| compound | space group | functional | result |
|---|---|---|---|
| tetragonal TiRh4ZnCdAl | P4mm, #99 | DFT (PBEsol) | unit-cell volume (16 atoms) 226.5 Å³ |
| orthorhombic thallium copper cobalt oxide (Tl2CuCoO4) | Fddd, #70 | r²SCAN+U+rVV10 | unit-cell volume 1229 Å³; number of atoms in the cell 64; volume per atom 19.21 Å³ |
| Ba3MgTa2O9 | P-3m1 | B3LYP | cell volume V 211.1 Å³; number of formula units Z 1; volume per atom 14.07 Å³ |
| trigonal Hf3Zr3C4N2 | P321, #150 | DFT (PBEsol) | volume of the unit cell (12 atoms) 146.1 Å³; volume per atom 12.18 Å³ |